DFT results

A V_Al center in CuAu-ordered CuAlS2 was studied in r2SCAN with HSE06 band edges, where its unpaired-electron count n_unp at a net charge of 0 equals 1, its unpaired-electron count n_unp at a net charge of -2 equals 1 and its unpaired-electron count n_unp at a net charge of -3 equals 0.00.
tetragonal Sr2MnO3Cl [P4/nmm] was studied in r2SCAN+U, where its real part of the dielectric constant at a wavelength of 633 nm equals 3.6 and its ε″(633 nm) equals 0.86.
Within r2SCAN+rVV10, hexagonal La3ZnAlSe7 [P63] is found to have a calculated bandgap of 2.2 eV.
orthorhombic Y2Ga3 [Fdd2] was studied in r²SCAN, where its bulk modulus equals 78 GPa.
Within r²SCAN, HfTaCu2Ge4 [P4mm] is found to have a C11 of 249 GPa, a C12 of 104 GPa, a C13 of 101 GPa, a C33 of 209 GPa, a C44 of 102 GPa and a C66 of 116 GPa.
The (10-10) surface of rhombohedral CH3O3PPb [R-3] (outermost layer H (out of H2O), subsurface H, HC (out of H3CPO), H, H, CO, O (out of HO), H2P (out of H2CP), Pb, O, HO (out of H2O) and CO, from the bulk band edges) was studied in HSE, where its E_vac − E_CBM equals 1.5 eV.
Within r²SCAN, La2Ir3GaGe4 [P-4m2] is found to have a shortest Ir–Ge distance of 2.44 Å, a shortest Ga–Ge distance of 2.59 Å and a shortest La–Ge distance of 3.29 Å.
hexagonal ScFeC2 [P63/mmc] was studied in GGA-PBEsol, where its bulk modulus equals 198 GPa.
The (11-20) surface of Rh2InSn2 [P-3m1] (slab: large) was studied in r²SCAN, where its adsorption energy E_ads of H at the r2SCAN level equals -0.25 eV, its adsorption energy E_ads of S at the r2SCAN level equals -0.72 eV and its E_ads(H) − E_ads(S) (r2SCAN) equals 0.47 eV.
Mn4IrPt3Sn4 [P-43m] was studied in optB88-vdW, where its magnetization M equals 1.2 μ_B/atom.
The (010) surface of orthorhombic ZrNiIr [Imma] (spin polarization neglected) was studied in r²SCAN, where its surface energy equals 2.3 J/m².
Within r²SCAN, the (010) surface of YSc3(BO3)4 [P-1] (ending in 2 O over YScB2O2 and, on the other side, ending in O over O and Sc2B2O2) is found to have a surface energy averaged over both terminations of 0.93 J/m², an ESS − EV (filled surface states) of 0.53 eV and an average of the principal surface stresses (mean of both faces, tension positive) of 1.3 N/m.
Within r2SCAN with spin–orbit coupling, electron transport in tetragonal Pb3SnTe4 [P4/mmm] (remark: The undoped crystal's own electrons and holes change the coefficient by 10 μV/K or more up to 10¹⁹ per cm³ at 300 K, up to 10¹⁹ at 600 K and up to 10²⁰ at 900 K, and the second set's often at heavier doping and lower temperature too. Those values hang on the gap, and on giving electrons and holes the same relaxation time. r2SCAN usually makes a gap too narrow. HSE06 gives these bands a gap of 0.06 eV) is found to have a S (600 K, doping 1e+18 cm⁻³) of -20 uV/K, a S (600 K, doping 1e+19 cm⁻³) of -82 uV/K and a S (600 K, doping 1e+20 cm⁻³) of -102 uV/K.
Ni2CuIn4 [R-3m] (on the lattice of Ni2CuSn4) was studied in r²SCAN, where its nearest-neighbor distance averaged over all atoms equals 2.552 Å and its mean first-shell distance at the In site equals 2.838 Å.
P-type conduction in monoclinic Ti2TeSe6 [C2/m] was studied in r2SCAN with spin–orbit coupling (remark: The undoped crystal's own electrons and holes change the coefficient by 10 μV/K or more up to 10¹⁹ per cm³ at 300 K, up to 10²⁰ at 600 K and up to 10²⁰ at 900 K, and the second set's often at heavier doping and lower temperature too. Those values hang on the gap, and on giving electrons and holes the same relaxation time. r2SCAN usually makes a gap too narrow. HSE06 gives these bands a gap of 0.38 eV), where its peak thermoelectric power factor per relaxation time at room temperature equals 3.5 ×10¹⁰ W/(m K² s), its peak thermoelectric power factor per relaxation time at 600 K equals 10 ×10¹⁰ W/(m K² s) and its peak thermoelectric power factor per relaxation time at 900 K equals 20 ×10¹⁰ W/(m K² s).
Within r²SCAN, tetragonal YTa2Fe3 [P4/mmm] is found to have a magnetization M of 0.2 μ_B/atom.
Within r²SCAN, monoclinic Mg8Cu2Au [C2/m] is found to have a real part of the dielectric constant at a wavelength of 633 nm of -26 and an ε″(633 nm) of 17.
Within r²SCAN, hexagonal Pd6Ge2S [P-62m] is found to have a formation energy from the elements of -0.4 eV/atom.
Within r²SCAN, tetragonal Cd4OS3 [I-42m] is found to have a formation energy from the elements of -0.9 eV/atom.
SrEuCu2S2F2 [P4mm] was studied in r²SCAN, where its mn* parallel to the (001) plane equals 0.32 m_e and its me*[001] equals 0.45 m_e.
The (001) surface of Sc3CuN [Imma] was studied in r²SCAN (remark: perhaps lowered by a distortion), where its surface energy equals 1.7 J/m².
Within r²SCAN, orthorhombic CuB4O7 [Cmcm] (temperature: 300 K) is found to have a third-order anharmonic force in classically sampled thermal configurations as a percent of the harmonic force of 10, a percent of heat-carrying phonon scattering due to four-phonon processes of 5 and a percentage of lattice thermal conductivity from wave-like tunnelling of 2.
Within r²SCAN, a neutral V_W center in alpha-WB [I41/amd] is found to have a total magnetic moment change ΔM upon vacancy formation of 0.00 μ_B.
tetragonal Ba2Nb5O9(001)/trigonal CaZn2P2(0001) was studied in r2SCAN+rVV10, where its shortest distance across the interface equals 2.19 Å and its interface dipole potential equals -0.84 eV.